- tetragonal As2Cd2LaO2Pu in P4mm, tetragonal: r²SCAN electron density of states mass 28 m_e, effective density of conduction states at 300 K 3.7e+21 per cm³, distance to the next conduction band of its spin 0.00 eV, hole mass 0.97 m_e, hole density of states mass 1.4 m_e, effective density of valence states at 300 K 4e+19 per cm³